Calculated properties

## BaCa7Mg5 in Imm2, no. 44
DFT-r2SCAN results
stiffness coefficient c44: 7.0 GPa
stiffness coefficient c55: 7.7 GPa
stiffness coefficient c66: 11.5 GPa

## NiBi3 in Pnma
r2SCAN+rVV10 results
G-modulus: 13.6 GPa
Young's modulus: 36.7 GPa
Poisson ratio: 0.35
density: 10.9 g/cc
incompressibility K: 37.1 GPa
experiment: density = 10.9 g/cm³ (single crystal, X-ray density, X-ray diffraction)

## a-(HfO2)0.824(Al2O3)0.176
r2SCAN+rVV10 results
remark: a learned potential made the glass
density: 8.041 g/cc
Young's modulus: 161.353 GPa
average cation CN: 5.870
bond length (mean): 2.035 Å
formation energy E_f: -3.590 eV per atom

## Na4ZnFeO6 in C2, no. 5
r2SCAN+U results
Zn 3d orbital occupancy per atom: 9.8
Zn 3d-band center vs. VBM (occupied states): -5.15 eV
Fe 3d orbital occupancy per atom: 5.6
Fe 3d-band center vs. VBM (occupied states): -5.28 eV
O 2p orbital occupancy per atom: 5.1
O 2p-band center vs. VBM (occupied states): -2.05 eV

## Sr2P2S6·10H2O in P-1, no. 2
r2SCAN+rVV10 results
mh* (4° from b): 17 m₀

## KNaHfF6 in P-31c, no. 163
DFT-r2SCAN results
hull distance: 32 meV per atom
cohesive energy (E_coh): 5.16 eV per atom
density: 3.75 g/cc
spin-orbit-corrected formation energy per atom: -3.654 eV per atom

## CsNa3Pa4O12 in Im-3, no. 204
DFT-r2SCAN results
hull distance: 28 meV per atom
cohesive energy (E_coh): 6.46 eV per atom
density: 7.14 g/cc
spin-orbit-corrected formation energy per atom: -3.307 eV per atom

## C6H6NO8PrS in P-1, no. 2
r2SCAN+rVV10 results
stiffness coefficient c11: 88.9 GPa
stiffness coefficient c12: 17.0 GPa
stiffness coefficient c13: 19.9 GPa
stiffness coefficient c22: 90.8 GPa
stiffness coefficient c23: 21.8 GPa
stiffness coefficient c33: 116 GPa

## Sc4CuGa3 in R-3m
DFT-r2SCAN results
copper electric field gradient (Vzz): 0.23 ×10²¹ V/m²
electric field gradient asymmetry η at the copper nucleus: 0.00
Cu NQCC (absolute value): 1.24 MHz
highest NQR transition frequency for Cu: 0.619 MHz

## SrLa3Ru in Pm-3m, no. 221
DFT-r2SCAN results
Im ε_inter at ħω = 0.5 eV: 77
Im ε_inter at ħω = 0.75 eV: 41
Im ε_inter at ħω = 1 eV: 31
Im ε_inter at ħω = 1.25 eV: 27
Im ε_inter at ħω = 1.5 eV: 18
Im ε_inter at ħω = 2 eV: 15

## 1T-ZrSe2 in P-3m1, neutral Se vacancy, Se-rich
r2SCAN+rVV10 results
ΔEf without atomic relaxation: 3.99 eV
ΔM_tot: 0.0 Bohr magnetons

## MgCdZn2S4 in I-42m, no. 121, electrons as charge carriers
HSE06+SOC results
Seebeck coefficient at 900 K and a carrier concentration of 1e+18 cm⁻³: -443 uV/K
Seebeck coefficient at 900 K and a carrier concentration of 1e+19 cm⁻³: -250 uV/K
Seebeck coefficient at 900 K and a carrier concentration of 1e+20 cm⁻³: -94 uV/K